{"formula": "cubic K2LiAlF6", "sg": "Fm-3m", "case": "holes", "xc": "HSE06 with spin–orbit coupling", "largest ratio of power factor to scattering time at 300 K [×10¹⁰ W/(m K² s)]": 32, "largest ratio of power factor to scattering time at 600 K [×10¹⁰ W/(m K² s)]": 41, "largest ratio of power factor to scattering time at 900 K [×10¹⁰ W/(m K² s)]": 42}
{"formula": "Pu2C3-type Y₂C₃", "case": "p-type carriers", "xc": "HSE06 with spin–orbit coupling", "largest ratio of power factor to scattering time at 300 K [×10¹⁰ W/(m K² s)]": 6.2, "largest ratio of power factor to scattering time at 600 K [×10¹⁰ W/(m K² s)]": 7.7, "largest ratio of power factor to scattering time at 900 K [×10¹⁰ W/(m K² s)]": 4.4}
{"formula": "Ba₂SrTe₃", "sg": "P3̄m1", "case": "p-type carriers", "xc": "r²SCAN with spin–orbit coupling", "largest ratio of power factor to scattering time at 300 K [×10¹⁰ W/(m K² s)]": 6.1}
{"formula": "In₂TeSe₂", "sg": "C2/m", "case": "p-type carriers", "xc": "r²SCAN with spin–orbit coupling", "remark": "The undoped crystal's own electrons and holes change the coefficient by 10 μV/K or more up to 10¹⁸ per cm³ at 600 K and up to 10¹⁹ at 900 K, and the second set's often at heavier doping and lower temperature too. Those values, of which some even have their sign reversed, hang on the gap, and on giving electrons and holes the same relaxation time. r2SCAN usually makes a gap too narrow. HSE06 gives these bands a gap of 0.91 eV", "largest ratio of power factor to scattering time at 300 K [×10¹⁰ W/(m K² s)]": 9.9, "largest ratio of power factor to scattering time at 600 K [×10¹⁰ W/(m K² s)]": 15, "largest ratio of power factor to scattering time at 900 K [×10¹⁰ W/(m K² s)]": 18}
{"formula": "HfNBr", "sg": "Pmmn", "case": "p-type carriers", "xc": "r²SCAN with spin–orbit coupling", "largest ratio of power factor to scattering time at 300 K [×10¹⁰ W/(m K² s)]": 6.6, "largest ratio of power factor to scattering time at 600 K [×10¹⁰ W/(m K² s)]": 13, "largest ratio of power factor to scattering time at 900 K [×10¹⁰ W/(m K² s)]": 19}
{"formula": "InGeSe", "sg": "R-3m", "case": "holes", "xc": "HSE06 with spin–orbit coupling", "largest ratio of power factor to scattering time at 300 K [×10¹⁰ W/(m K² s)]": 4.7, "largest ratio of power factor to scattering time at 600 K [×10¹⁰ W/(m K² s)]": 12, "largest ratio of power factor to scattering time at 900 K [×10¹⁰ W/(m K² s)]": 19}
{"formula": "RbSn2Br5", "sg": "I4/mcm", "case": "electrons", "xc": "HSE06 with spin–orbit coupling", "largest ratio of power factor to scattering time at 300 K [×10¹⁰ W/(m K² s)]": 7.3, "largest ratio of power factor to scattering time at 600 K [×10¹⁰ W/(m K² s)]": 20, "largest ratio of power factor to scattering time at 900 K [×10¹⁰ W/(m K² s)]": 34}
{"formula": "TlPt2Se3", "sg": "P-3m1", "case": "electrons", "xc": "HSE06 with spin–orbit coupling", "largest ratio of power factor to scattering time at 300 K [×10¹⁰ W/(m K² s)]": 28, "largest ratio of power factor to scattering time at 600 K [×10¹⁰ W/(m K² s)]": 63, "largest ratio of power factor to scattering time at 900 K [×10¹⁰ W/(m K² s)]": 84}
{"formula": "Cd₂ZnSe₂S", "sg": "Cmc2₁", "case": "p-type carriers", "xc": "r²SCAN with spin–orbit coupling", "peak relaxation-time-normalized power factor at 600 K with S at least 100 μV K⁻¹ in absolute value [×10¹⁰ W/(m K² s)]": 19}
{"formula": "Mg₄HgS₅", "sg": "R3m", "case": "p-type carriers", "xc": "r²SCAN with spin–orbit coupling", "largest ratio of power factor to scattering time at 300 K [×10¹⁰ W/(m K² s)]": 6.7, "largest ratio of power factor to scattering time at 600 K [×10¹⁰ W/(m K² s)]": 13, "largest ratio of power factor to scattering time at 900 K [×10¹⁰ W/(m K² s)]": 19}
{"formula": "Mg₂ScO₂(BO₃)", "sg": "Pbam", "case": "CB electrons", "xc": "HSE06 with spin–orbit coupling", "largest ratio of power factor to scattering time at 300 K [×10¹⁰ W/(m K² s)]": 12, "largest ratio of power factor to scattering time at 600 K [×10¹⁰ W/(m K² s)]": 30, "largest ratio of power factor to scattering time at 900 K [×10¹⁰ W/(m K² s)]": 45}
{"formula": "Li2PtH6", "sg": "Fm-3m", "case": "holes", "xc": "HSE06 with spin–orbit coupling", "largest ratio of power factor to scattering time at 300 K [×10¹⁰ W/(m K² s)]": 62, "largest ratio of power factor to scattering time at 600 K [×10¹⁰ W/(m K² s)]": 110, "largest ratio of power factor to scattering time at 900 K [×10¹⁰ W/(m K² s)]": 130}
{"formula": "Ca3PbH2", "sg": "Cmcm", "case": "holes", "xc": "HSE06 with spin–orbit coupling", "largest ratio of power factor to scattering time at 300 K [×10¹⁰ W/(m K² s)]": 4.1, "largest ratio of power factor to scattering time at 600 K [×10¹⁰ W/(m K² s)]": 11, "largest ratio of power factor to scattering time at 900 K [×10¹⁰ W/(m K² s)]": 18}
{"formula": "NaMg(SO4)F·2H2O", "sg": "P21/m", "case": "holes", "xc": "r²SCAN with spin–orbit coupling", "remark": "The holes are so heavy that they may hop rather than move in bands, which the calculation assumes", "largest ratio of power factor to scattering time at 300 K [×10¹⁰ W/(m K² s)]": 6.0, "largest ratio of power factor to scattering time at 600 K [×10¹⁰ W/(m K² s)]": 6.8, "largest ratio of power factor to scattering time at 900 K [×10¹⁰ W/(m K² s)]": 6.5}
{"formula": "beta-YF₃", "case": "CB electrons", "xc": "r²SCAN with spin–orbit coupling", "largest ratio of power factor to scattering time at 300 K [×10¹⁰ W/(m K² s)]": 16, "largest ratio of power factor to scattering time at 600 K [×10¹⁰ W/(m K² s)]": 26, "largest ratio of power factor to scattering time at 900 K [×10¹⁰ W/(m K² s)]": 28}
{"formula": "InSb₂S₄Cl", "sg": "C2/m", "case": "p-type carriers", "xc": "r²SCAN with spin–orbit coupling", "largest ratio of power factor to scattering time at 300 K [×10¹⁰ W/(m K² s)]": 8.6, "largest ratio of power factor to scattering time at 600 K [×10¹⁰ W/(m K² s)]": 22, "largest ratio of power factor to scattering time at 900 K [×10¹⁰ W/(m K² s)]": 33}
{"formula": "LiBiPd₂O₄", "sg": "P4/nmm", "case": "p-type carriers", "xc": "HSE06 with spin–orbit coupling", "largest ratio of power factor to scattering time at 300 K [×10¹⁰ W/(m K² s)]": 4.0, "largest ratio of power factor to scattering time at 600 K [×10¹⁰ W/(m K² s)]": 11, "largest ratio of power factor to scattering time at 900 K [×10¹⁰ W/(m K² s)]": 19}
{"formula": "MgTe", "sg": "R3m", "case": "electrons", "xc": "HSE06 with spin–orbit coupling", "peak relaxation-time-normalized power factor at 300 K with S at least 100 μV K⁻¹ in absolute value [×10¹⁰ W/(m K² s)]": 1.7}
{"formula": "CuHg₂AlS₄", "sg": "I4̄", "case": "p-type carriers", "xc": "r²SCAN with spin–orbit coupling", "remark": "The undoped crystal's own electrons and holes change the coefficient by 10 μV/K or more up to 10¹⁹ per cm³ at 600 K and up to 10²⁰ at 900 K, and the second set's often at heavier doping and lower temperature too. Those values, of which some even have their sign reversed, hang on the gap, and on giving electrons and holes the same relaxation time. r2SCAN usually makes a gap too narrow. HSE06 gives these bands a gap of 1.33 eV", "largest ratio of power factor to scattering time at 300 K [×10¹⁰ W/(m K² s)]": 18, "largest ratio of power factor to scattering time at 600 K [×10¹⁰ W/(m K² s)]": 41, "largest ratio of power factor to scattering time at 900 K [×10¹⁰ W/(m K² s)]": 49}
{"formula": "2H-WTe2", "sg": "P63/mmc", "case": "electrons", "xc": "r²SCAN with spin–orbit coupling", "remark": "The undoped crystal's own electrons and holes change the coefficient by 10 μV/K or more up to 10¹⁹ per cm³ at 900 K, and the second set's often at heavier doping and lower temperature too. Those values hang on the gap, and on giving electrons and holes the same relaxation time. r2SCAN usually makes a gap too narrow. HSE06 gives these bands a gap of 0.98 eV", "largest ratio of power factor to scattering time at 300 K [×10¹⁰ W/(m K² s)]": 27, "largest ratio of power factor to scattering time at 600 K [×10¹⁰ W/(m K² s)]": 62, "largest ratio of power factor to scattering time at 900 K [×10¹⁰ W/(m K² s)]": 84}
{"formula": "Ba4Si2Te5Se3", "sg": "P1", "case": "holes", "xc": "r²SCAN with spin–orbit coupling", "largest ratio of power factor to scattering time at 300 K [×10¹⁰ W/(m K² s)]": 4.2, "largest ratio of power factor to scattering time at 600 K [×10¹⁰ W/(m K² s)]": 11, "largest ratio of power factor to scattering time at 900 K [×10¹⁰ W/(m K² s)]": 15}
{"formula": "BaSi7P10", "sg": "P1", "case": "electrons", "xc": "r²SCAN with spin–orbit coupling", "remark": "The undoped crystal's own electrons and holes change the coefficient by 10 μV/K or more up to 10¹⁸ per cm³ at 900 K, and the second set's often at heavier doping and lower temperature too. Those values hang on the gap, and on giving electrons and holes the same relaxation time. r2SCAN usually makes a gap too narrow. HSE06 gives these bands a gap of 1.38 eV", "largest ratio of power factor to scattering time at 300 K [×10¹⁰ W/(m K² s)]": 9.4, "largest ratio of power factor to scattering time at 600 K [×10¹⁰ W/(m K² s)]": 28, "largest ratio of power factor to scattering time at 900 K [×10¹⁰ W/(m K² s)]": 48}
{"formula": "Li₂AuTl", "sg": "F4̄3m", "case": "CB electrons", "xc": "r²SCAN with spin–orbit coupling", "remark": "The undoped crystal's own electrons and holes change the coefficient by 10 μV/K or more up to 10²¹ per cm³ at 300 K, up to 10²¹ at 600 K and up to 10²¹ at 900 K, and the second set's often at heavier doping and lower temperature too. Those values hang on the overlap, and on giving electrons and holes the same relaxation time. r2SCAN can close a real gap. HSE06 gives these bands no gap", "largest ratio of power factor to scattering time at 300 K [×10¹⁰ W/(m K² s)]": 0.016, "largest ratio of power factor to scattering time at 600 K [×10¹⁰ W/(m K² s)]": 0.067, "largest ratio of power factor to scattering time at 900 K [×10¹⁰ W/(m K² s)]": 0.16}
{"formula": "SrCuAs", "sg": "P6₃/mmc", "case": "p-type carriers", "xc": "HSE06 with spin–orbit coupling", "largest ratio of power factor to scattering time at 300 K [×10¹⁰ W/(m K² s)]": 4.1, "largest ratio of power factor to scattering time at 600 K [×10¹⁰ W/(m K² s)]": 13, "largest ratio of power factor to scattering time at 900 K [×10¹⁰ W/(m K² s)]": 25}
{"formula": "CaZnGe", "sg": "P63/mmc", "case": "holes", "xc": "HSE06 with spin–orbit coupling", "largest ratio of power factor to scattering time at 300 K [×10¹⁰ W/(m K² s)]": 2.4, "largest ratio of power factor to scattering time at 600 K [×10¹⁰ W/(m K² s)]": 7.8, "largest ratio of power factor to scattering time at 900 K [×10¹⁰ W/(m K² s)]": 14}
{"formula": "As₂Se₂S", "sg": "C2/m", "case": "CB electrons", "xc": "HSE06 with spin–orbit coupling", "largest ratio of power factor to scattering time at 300 K [×10¹⁰ W/(m K² s)]": 5.6, "largest ratio of power factor to scattering time at 600 K [×10¹⁰ W/(m K² s)]": 16}
{"formula": "Ba₃BN₃", "sg": "P4/mmm", "case": "p-type carriers", "xc": "HSE06 with spin–orbit coupling", "peak relaxation-time-normalized power factor at 300 K with S at least 100 μV K⁻¹ in absolute value [×10¹⁰ W/(m K² s)]": 14}
{"formula": "Tl₂PbZrSe₄", "sg": "C2/c", "case": "CB electrons", "xc": "HSE06 with spin–orbit coupling", "peak relaxation-time-normalized power factor at 300 K with S at least 100 μV K⁻¹ in absolute value [×10¹⁰ W/(m K² s)]": 2.5, "peak relaxation-time-normalized power factor at 600 K with S at least 100 μV K⁻¹ in absolute value [×10¹⁰ W/(m K² s)]": 7.8}
{"formula": "CaMg₂SbAs", "sg": "P3m1", "case": "p-type carriers", "xc": "HSE06 with spin–orbit coupling", "largest ratio of power factor to scattering time at 300 K [×10¹⁰ W/(m K² s)]": 4.6, "largest ratio of power factor to scattering time at 600 K [×10¹⁰ W/(m K² s)]": 13, "largest ratio of power factor to scattering time at 900 K [×10¹⁰ W/(m K² s)]": 24}
{"formula": "Sr₃Hf₂TiO₉", "sg": "P3̄m1", "case": "CB electrons", "xc": "HSE06 with spin–orbit coupling", "largest ratio of power factor to scattering time at 300 K [×10¹⁰ W/(m K² s)]": 18, "largest ratio of power factor to scattering time at 600 K [×10¹⁰ W/(m K² s)]": 51, "largest ratio of power factor to scattering time at 900 K [×10¹⁰ W/(m K² s)]": 76}